* trigonal ZrInB (space group #164): r2SCAN meta-GGA heat of formation -0.62 eV atom⁻¹